Calculated properties

[r2SCAN meta-GGA] In2SrBa2O6 [No. 12]: mean bond length between the In site and its 3 nearest neighbours = 1.997 Å